Computed values

- CrCd12As23 in P1: r²SCAN+rVV10 D_calc 5.81 g/cm^3, E_hull (compound itself excluded from the hull) 90 meV/atom, atomisation energy per atom 2.56 eV per atom, Fermi-level density of states 0.10 per eV per atom
- Co2Cu in P-3m1: PBEsol D_calc 9.379 g/cm^3, ⟨dNN⟩ 2.411 Å, unit-cell parameter a 2.465 Å, unit-cell parameter c 6.104 Å, ⟨d⟩ from the Cu site to its 12 NNs 2.499 Å
- tetragonal HfTe₄ in P4/mcc: optB86b-vdW D_calc 7.43 g/cm^3, E_hull (compound itself excluded from the hull) 5 meV/atom, Fermi-level density of states 0.26 per eV per atom
- tetragonal CsZr₈W₆₀Bi₈ in P4/mmm: r²SCAN+rVV10 D_calc 15.09 g/cm^3, E_hull (compound itself excluded from the hull) 77 meV/atom, atomisation energy per atom 7.48 eV per atom, Fermi-level density of states 0.36 per eV per atom
- trigonal PtHfTeSe₆ in P3̄1c: r²SCAN+rVV10 D_calc 7.12 g/cm^3, E_hull (compound itself excluded from the hull) 78 meV/atom, atomisation energy per atom 4.10 eV per atom
- monoclinic Li₂BeSiS₄ in Pc: r2SCAN D_calc 2.08 g/cm^3, E_hull (compound itself excluded from the hull) -10 meV/atom, atomisation energy per atom 4.15 eV per atom
- CsLaHgTe3 in Cmcm: r²SCAN+rVV10 D_calc 6.09 g/cm^3, E_hull (compound itself excluded from the hull) -32 meV/atom, atomisation energy per atom 3.47 eV per atom
- amorphous Te₅₄Ga₂₆Sb₂₀: r²SCAN+rVV10 (remark: a learned potential made the glass) material density 5.54 g/cm^3
- rhombohedral Ca₂Ni₇ in R3̄m: r2SCAN D_calc 6.51 g/cm^3, E_hull (compound itself excluded from the hull) -3 meV/atom, atomisation energy per atom 4.19 eV per atom, Fermi-level density of states 0.72 per eV per atom
- CaGaTi(PO4)3 in R3c: r²SCAN+U D_calc 3.24 g/cm^3, E_hull (compound itself excluded from the hull) 1 meV/atom
- amorphous Sb50As17Se33: r²SCAN+rVV10 (remark: a learned potential made the glass) material density 5.61 g/cm^3
- rhombohedral sodium hexafluoroantimonate(V) in R3̄: r²SCAN+rVV10 D_calc 3.83 g/cm^3, E_hull (compound itself excluded from the hull) -185 meV/atom, atomisation energy per atom 3.91 eV per atom
- tetragonal NbMo₄Si₃ in I4/mcm: r2SCAN D_calc 8.01 g/cm^3, E_hull (compound itself excluded from the hull) 50 meV/atom, atomisation energy per atom 5.79 eV per atom, Fermi-level density of states 0.58 per eV per atom
- tetragonal silicon(IV) selenide in I4̄2d: PBEsol D_calc 4.040 g/cm^3, ⟨dNN⟩ 2.294 Å, unit-cell parameter a 5.806 Å, unit-cell parameter c 9.074 Å, ⟨d⟩ from the Si site to its 4 NNs 2.294 Å [experiment: SiSe2 (Ibam): density 3.65 g/cm³]
- orthorhombic Sc₂Ni₂Cu in Immm: r2SCAN D_calc 5.91 g/cm^3, E_hull (compound itself excluded from the hull) 0 meV/atom, atomisation energy per atom 4.64 eV per atom, Fermi-level density of states 0.60 per eV per atom
- tetragonal Al₂Th₂O₅S₂ in I4/mmm: r2SCAN D_calc 6.46 g/cm^3, E_hull (compound itself excluded from the hull) 203 meV/atom, atomisation energy per atom 6.69 eV per atom
- orthorhombic iron sesquioxide in Pmma: r²SCAN+U D_calc 4.76 g/cm^3, E_hull (compound itself excluded from the hull) 80 meV/atom [experiment: Fe2O3 (trigonal, R-3c): density 5240 kg/m³ (293 K)]
- trigonal HfW₄Se₁₀ in P3̄m1: r²SCAN+rVV10 D_calc 8.793 g/cm^3, ⟨dNN⟩ 2.566 Å, unit-cell parameter a 3.428 Å, unit-cell parameter c 31.62 Å, ⟨d⟩ from the W site to its 6 NNs 2.555 Å
- BiSb in R3m: r²SCAN+D4 D_calc 8.21 g/cm^3, E_hull (compound itself excluded from the hull) -9 meV/atom, Fermi-level density of states 0.02 per eV per atom [experiment: BiSb (R-3m): density 8.392 g/cm³ (284.15 K, specific gravity of Bi-Sb alloy)]
- hexagonal Sn₆SiO₈ in P6₃mc: r2SCAN D_calc 5.24 g/cm^3
- triclinic Na₂₆ScNb₇O₃₂ in P1: r2SCAN D_calc 3.75 g/cm^3, E_hull (compound itself excluded from the hull) 31 meV/atom, atomisation energy per atom 4.90 eV per atom
- orthorhombic W₃VC₄ in Amm2: r2SCAN D_calc 13.32 g/cm^3, ⟨dNN⟩ 2.169 Å, unit-cell parameter a 2.897 Å, b 5.594 Å, unit-cell parameter c 10.01 Å, ⟨d⟩ from the V site to its 6 NNs 2.169 Å
- rhombohedral Ca₂CuB in R3m: r2SCAN D_calc 2.772 g/cm^3, ⟨dNN⟩ 2.525 Å, unit-cell parameter a 3.810 Å, unit-cell parameter c 22.08 Å, ⟨d⟩ from the Cu site to its 3 NNs 2.200 Å
- Dy2Mn3Co7 in P-3m1: r2SCAN D_calc 8.81 g/cm^3, E_hull (compound itself excluded from the hull) 70 meV/atom, Fermi-level density of states 0.52 per eV per atom
- O3-LiVO₂: r²SCAN+U D_calc 4.17 g/cm^3, E_hull (compound itself excluded from the hull) -26 meV/atom [experiment: density 4.4 g/cm³]
- MoC in Amm2: r2SCAN D_calc 8.67 g/cm^3, E_hull (compound itself excluded from the hull) 20 meV/atom, atomisation energy per atom 6.76 eV per atom, Fermi-level density of states 0.21 per eV per atom [experiment: MoC (hexagonal): density 9.06 g/cm³]
- rhombohedral tricalcium dinitride in R3̄m: r2SCAN D_calc 2.24 g/cm^3, atomisation energy per atom 3.78 eV per atom, Fermi-level density of states 0.532 per eV per atom [experiment: Ca3N2 (α, Ia-3): density 2.67 g/cm³ (X-ray)]
- amorphous SiO₂-B₂O₃-Al₂O₃ (molar ratio 80.2:12.6:7.2): r²SCAN+rVV10 (remark: a learned potential made the glass) material density 2.221 g/cm^3, tensile modulus 64.982 GPa, average coordination number of the cations 3.806, average distance between bonded atoms 1.592 Å, energy of formation from the elements -2.894 eV per atom
- TiNiGe in Pnma: r2SCAN D_calc 7.23 g/cm^3, E_hull (compound itself excluded from the hull) 48 meV/atom, atomisation energy per atom 5.11 eV per atom, Fermi-level density of states 0.12 per eV per atom [experiment: density 7.11 g/cm³ (NiTiSi type, 293 K, X-ray density, X-ray diffraction)]
- tetragonal TiV₅Mo₂ in I4/mmm: r2SCAN D_calc 7.19 g/cm^3
- BaLaO2 in C2/m: r2SCAN D_calc 5.52 g/cm^3, E_hull (compound itself excluded from the hull) 170 meV/atom, atomisation energy per atom 5.75 eV per atom, Fermi-level density of states 0.20 per eV per atom
- amorphous In₂O₃/Ga₂O₃-doped SnO₂ (13.4 mol% In₂O₃ and 2.9 mol% Ga₂O₃): r²SCAN+rVV10 (remark: a learned potential made the glass) material density 6.55 g/cm^3